Calculated properties

* orthorhombic Bi2OSe2 (space group Ibam): DFT (r2SCAN) average QTAIM charge of Bi 1.45 e, average QTAIM charge of O -1.23 e, average QTAIM charge of Se -0.84 e
* monoclinic Nb2TeS3 (space group Pm): r²SCAN+rVV10 average QTAIM charge of Nb 1.59 e, average QTAIM charge of Te -0.42 e, average QTAIM charge of S -0.92 e
* monoclinic CuSiF6·4H2O (space group P2_1/c): r²SCAN+U+rVV10 average QTAIM charge of Cu 1.37 e, average QTAIM charge of H 0.65 e, average QTAIM charge of Si 3.41 e, average QTAIM charge of O -1.21 e, average QTAIM charge of F -0.86 e
* monoclinic Na3ZnB5O10 (space group P2_1/c): DFT (r2SCAN) average QTAIM charge of Na 0.90 e, average QTAIM charge of Zn 1.36 e, average QTAIM charge of B 2.42 e, average QTAIM charge of O -1.61 e
* triclinic C10H12Cl4CoN2 (space group P-1): r²SCAN+rVV10 average QTAIM charge of N -1.35 e, average QTAIM charge of H 0.20 e, average QTAIM charge of Co 1.15 e, average QTAIM charge of C 0.20 e, average QTAIM charge of Cl -0.70 e
* tetragonal Sc5CSe4 (space group I4/mmm): DFT (r2SCAN) average QTAIM charge of Sc 1.62 e, average QTAIM charge of C -2.20 e, average QTAIM charge of Se -1.48 e
* orthorhombic Y5PdGa2 (space group Pbam): DFT (r2SCAN) average QTAIM charge of Y 1.43 e, average QTAIM charge of Pd -2.60 e, average QTAIM charge of Ga -2.27 e
* tetragonal BaB2C2 (space group I4/mcm): DFT (r2SCAN) average QTAIM charge of Ba 1.38 e, average QTAIM charge of B 1.81 e, average QTAIM charge of C -2.50 e